Simulation summary

| crystal | space group | functional | result |
|---|---|---|---|
| Ni3O8Sr2 | C2/m, monoclinic | DFT (PBEsol) | cell volume 311.6 Å³; number of atoms in the cell 26; volume per atom 11.98 Å³ |
| Co2Zn3Sb4 | P21/c | r²SCAN+rVV10 | conventional cell volume (72 atoms) 1315 Å³; volume per atom 18.27 Å³ |
| AlKO4Ti | I-4, tetragonal | r2SCAN meta-GGA | unit cell volume (Z = 2) 242.6 Å³ |
| CW | P213, cubic | DFT (PBEsol) | cell volume (8 atoms) 83.20 Å³ |
| S6Sb3V | P21/m, monoclinic | r²SCAN+rVV10 | unit-cell volume (Z = 2) 479.4 Å³ |
| HfZrV4N6 | C2/m | PET-OMat-S (machine-learned potential) | cell volume 240.1 Å³; number of atoms in the cell 24 |
| Ac2H4S | R-3m, rhombohedral | DFT (PBEsol) | volume of the conventional unit cell (hexagonal axes) 334.6 Å³; number of atoms in the cell 21 |
| Br4KTl | Pnna, orthorhombic | HSE06+D3 | unit cell volume (Z = 4) 825.8 Å³ |